Calculations on Bi3AsS3Te3 (Pm) with rVV10 yield a volume of 30.0 Å³ per atom.